Simulation summary

crystal, space group, method, result
Al2PtIr, "P4/mmm, #123", DFT (PBE), unit cell volume (4 atoms) 57.09 Å³
MnRb2F8, "Pnma, #62", r²SCAN+rVV10, unit cell volume 634.5 Å³; number of formula units Z 4